First-principles data

Compound  Space group  Functional  Result  experiment
Y₂NiPd  P2₁/m  DFT (r2SCAN)  energy above the ground-state hull 21 meV atom⁻¹; cohesive energy per atom 4.88 eV per atom; DOS at EF 0.71 per eV per atom; Sommerfeld constant without mass enhancement 6.68 mJ/(mol K²); density 6.71 g/cc  -
ThAu  Cmcm  DFT (r2SCAN)  energy above the ground-state hull 0.0 meV atom⁻¹; DOS at EF 0.82 per eV per atom; Sommerfeld constant without mass enhancement 3.86 mJ/(mol K²); density 13.52 g/cc; formation enthalpy with spin-orbit coupling -0.711 eV per atom  -
Ti₃NiGa₂N  Fd3̄m  DFT (r2SCAN)  energy above the ground-state hull 0.0 meV atom⁻¹; cohesive energy per atom 5.21 eV per atom; DOS at EF 0.34 per eV per atom; Sommerfeld constant without mass enhancement 5.53 mJ/(mol K²); density 6.61 g/cc  -
Ba₂AuIn₂  Amm2  DFT (r2SCAN)  energy above the ground-state hull 107 meV atom⁻¹; cohesive energy per atom 3.06 eV per atom; DOS at EF 0.58 per eV per atom; Sommerfeld constant without mass enhancement 6.90 mJ/(mol K²); density 6.91 g/cc; formation enthalpy with spin-orbit coupling -0.604 eV per atom  -
Sc₄Rh₂PdZn  R3̄m  DFT (r2SCAN)  energy above the ground-state hull 29 meV atom⁻¹; cohesive energy per atom 4.91 eV per atom; DOS at EF 0.55 per eV per atom; Sommerfeld constant without mass enhancement 10.32 mJ/(mol K²); density 6.68 g/cc  -
La₅PdGa₄  P4/mmm  DFT (r2SCAN)  energy above the ground-state hull 77 meV atom⁻¹; cohesive energy per atom 4.16 eV per atom; DOS at EF 0.45 per eV per atom; Sommerfeld constant without mass enhancement 10.5 mJ/(mol K²); density 6.80 g/cc  -
Ba3MgGa3  P63/mmc  DFT (r2SCAN)  energy above the ground-state hull 85 meV atom⁻¹; cohesive energy per atom 2.69 eV per atom; DOS at EF 0.44 per eV per atom; Sommerfeld constant without mass enhancement 7.28 mJ/(mol K²); density 4.53 g/cc  -
kappa-phase Hf₉Mo₄Si  -  DFT (r2SCAN)  energy above the ground-state hull 9 meV atom⁻¹; cohesive energy per atom 6.26 eV per atom; DOS at EF 0.60 per eV per atom; Sommerfeld constant without mass enhancement 19.9 mJ/(mol K²); density 12 g/cc; formation enthalpy with spin-orbit coupling -0.235 eV per atom  -
La4YMg  P4/mmm  DFT (r2SCAN)  energy above the ground-state hull 25 meV atom⁻¹; cohesive energy per atom 3.62 eV per atom; DOS at EF 0.89 per eV per atom; Sommerfeld constant without mass enhancement 12.54 mJ/(mol K²); density 5.24 g/cc  -
Sr4IrZn  C2/c  DFT (r2SCAN)  energy above the ground-state hull 86 meV atom⁻¹; cohesive energy per atom 2.79 eV per atom; DOS at EF 0.61 per eV per atom; Sommerfeld constant without mass enhancement 8.58 mJ/(mol K²); density 4.79 g/cc; formation enthalpy with spin-orbit coupling -0.141 eV per atom  -
TiTaRh6  P4/mmm  DFT (r2SCAN)  energy above the ground-state hull 0.0 meV atom⁻¹; cohesive energy per atom 6.33 eV per atom; DOS at EF 0.56 per eV per atom; Sommerfeld constant without mass enhancement 10.56 mJ/(mol K²); density 12.38 g/cc; formation enthalpy with spin-orbit coupling -0.664 eV per atom  -
NdB₄  P4/mbm  DFT (r2SCAN)  energy above the ground-state hull 0.0 meV atom⁻¹; DOS at EF 0.09 per eV per atom; Sommerfeld constant without mass enhancement 1.05 mJ/(mol K²); density 5.77 g/cc  density 5.83 g/cm³ (tetragonal, theoretical density)
SrY₅  Amm2  DFT (r2SCAN)  energy above the ground-state hull 101 meV atom⁻¹; cohesive energy per atom 3.63 eV per atom; DOS at EF 0.93 per eV per atom; Sommerfeld constant without mass enhancement 13.08 mJ/(mol K²); density 4.09 g/cc  -
LaNi₅H₇  P6₃mc  DFT (r2SCAN)  energy above the ground-state hull 80 meV atom⁻¹; cohesive energy per atom 3.59 eV per atom; DOS at EF 0.31 per eV per atom; Sommerfeld constant without mass enhancement 9.5 mJ/(mol K²); density 6.88 g/cc  -
Ni2Au3Zn4  C2/m  DFT (r2SCAN)  energy above the ground-state hull 43 meV atom⁻¹; cohesive energy per atom 3.01 eV per atom; DOS at EF 0.32 per eV per atom; Sommerfeld constant without mass enhancement 6.75 mJ/(mol K²); density 12.65 g/cc; formation enthalpy with spin-orbit coupling -0.195 eV per atom  -
Ti₅MnIr₆  P2/m  DFT (r2SCAN)  energy above the ground-state hull 7 meV atom⁻¹; cohesive energy per atom 6.67 eV per atom; DOS at EF 0.65 per eV per atom; Sommerfeld constant without mass enhancement 18.5 mJ/(mol K²); density 13.59 g/cc; formation enthalpy with spin-orbit coupling -0.883 eV per atom  -
Y₂MgRh₂  Immm  DFT (r2SCAN)  energy above the ground-state hull 2 meV atom⁻¹; cohesive energy per atom 4.91 eV per atom; DOS at EF 0.52 per eV per atom; Sommerfeld constant without mass enhancement 6.10 mJ/(mol K²); density 6.51 g/cc  -
RuSi  Pnma  DFT (r2SCAN)  energy above the ground-state hull 83 meV atom⁻¹; cohesive energy per atom 6.06 eV per atom; DOS at EF 0.64 per eV per atom; Sommerfeld constant without mass enhancement 3.02 mJ/(mol K²); density 7.99 g/cc  RuSi (cubic): density 8.246 g/cm³
Mg₄RhPd₃  R3̄m  DFT (r2SCAN)  energy above the ground-state hull 2 meV atom⁻¹; cohesive energy per atom 3.76 eV per atom; DOS at EF 0.23 per eV per atom; Sommerfeld constant without mass enhancement 4.40 mJ/(mol K²); density 7.03 g/cc  -
YSc₃Ni₂  Pmc2₁  DFT (r2SCAN)  energy above the ground-state hull 52 meV atom⁻¹; cohesive energy per atom 4.52 eV per atom; DOS at EF 0.89 per eV per atom; Sommerfeld constant without mass enhancement 12.60 mJ/(mol K²); density 4.60 g/cc  -
Sc₃RhGa₂AlGe₂  Amm2  DFT (r2SCAN)  energy above the ground-state hull 0.0 meV atom⁻¹; cohesive energy per atom 4.72 eV per atom; DOS at EF 0.28 per eV per atom; Sommerfeld constant without mass enhancement 5.94 mJ/(mol K²); density 5.88 g/cc  -
Sr₂RhCuAl₄  Amm2  DFT (r2SCAN)  energy above the ground-state hull 7 meV atom⁻¹; cohesive energy per atom 3.92 eV per atom; DOS at EF 0.42 per eV per atom; Sommerfeld constant without mass enhancement 8.00 mJ/(mol K²); density 4.29 g/cc  -
Ni3Cu  Pmmm  DFT (r2SCAN)  energy above the ground-state hull 44 meV atom⁻¹; cohesive energy per atom 4.42 eV per atom; DOS at EF 1.08 per eV per atom; Sommerfeld constant without mass enhancement 10.16 mJ/(mol K²); density 9.28 g/cc  -
BaAgGa₂Ge  Imm2  DFT (r2SCAN)  energy above the ground-state hull 28 meV atom⁻¹; cohesive energy per atom 3.32 eV per atom; DOS at EF 0.28 per eV per atom; Sommerfeld constant without mass enhancement 3.35 mJ/(mol K²); density 6.68 g/cc  -
UCr₆P₄  P6̄m2  DFT (r2SCAN)  energy above the ground-state hull 23 meV atom⁻¹; cohesive energy per atom 4.18 eV per atom; DOS at EF 0.40 per eV per atom; Sommerfeld constant without mass enhancement 10.4 mJ/(mol K²); density 7.31 g/cc; formation enthalpy with spin-orbit coupling -0.556 eV per atom  -
MnNi₃  Pmmm  DFT (r2SCAN)  energy above the ground-state hull 93 meV atom⁻¹; cohesive energy per atom 4.41 eV per atom; DOS at EF 0.68 per eV per atom; Sommerfeld constant without mass enhancement 6.44 mJ/(mol K²); density 8.50 g/cc  -
MnPdAs6  C2/m  DFT (r2SCAN)  energy above the ground-state hull 35 meV atom⁻¹; cohesive energy per atom 3.27 eV per atom; DOS at EF 0.41 per eV per atom; Sommerfeld constant without mass enhancement 7.68 mJ/(mol K²); density 6.38 g/cc  -
HfAg₉  C2/m  DFT (r2SCAN)  energy above the ground-state hull 47 meV atom⁻¹; cohesive energy per atom 3.19 eV per atom; DOS at EF 0.38 per eV per atom; Sommerfeld constant without mass enhancement 8.9 mJ/(mol K²); density 10.87 g/cc; formation enthalpy with spin-orbit coupling 0.024 eV per atom  -
AlCr₂Te₄  Fd3̄m  r²SCAN+rVV10  energy above the ground-state hull 31 meV atom⁻¹; cohesive energy per atom 3.48 eV per atom; DOS at EF 0.34 per eV per atom; Sommerfeld constant without mass enhancement 5.53 mJ/(mol K²); density 5.64 g/cc; formation enthalpy with spin-orbit coupling -0.436 eV per atom  -
La₂ScRh₄Sb₃  P4̄m2  DFT (r2SCAN)  energy above the ground-state hull 44 meV atom⁻¹; cohesive energy per atom 5.14 eV per atom; DOS at EF 0.63 per eV per atom; Sommerfeld constant without mass enhancement 14.9 mJ/(mol K²); density 8.46 g/cc; formation enthalpy with spin-orbit coupling -1.006 eV per atom  -
LaY3Co  Pm-3m  DFT (r2SCAN)  energy above the ground-state hull 76 meV atom⁻¹; cohesive energy per atom 4.18 eV per atom; DOS at EF 1.17 per eV per atom; Sommerfeld constant without mass enhancement 13.75 mJ/(mol K²); density 5.05 g/cc  -
La₅Ir₂  C2/c  DFT (r2SCAN)  energy above the ground-state hull 0.0 meV atom⁻¹; cohesive energy per atom 5.45 eV per atom; DOS at EF 1.02 per eV per atom; Sommerfeld constant without mass enhancement 16.87 mJ/(mol K²); density 8.36 g/cc; formation enthalpy with spin-orbit coupling -0.596 eV per atom  -